Calculated properties

According to r2SCAN+rVV10, K2PtSe2 [Immm] (at 300 K) has a 50% thermal conductivity accumulation frequency of 46 1/cm and a 90% thermal conductivity accumulation frequency of 108 1/cm.